Calculated properties

| Formula | Space group | Functional | Energy above hull [meV/atom] | Cohesive energy [eV/atom] | States at Fermi level [per eV per atom] | Unenhanced Sommerfeld coefficient [mJ/(mol K²)] | Density [g/cm³] |
|---|---|---|---|---|---|---|---|
| monoclinic Zr3NiPd3As4 | Pm | DFT-r2SCAN | 19 | 5.04 | 0.14 | 3.5 | 8.12 |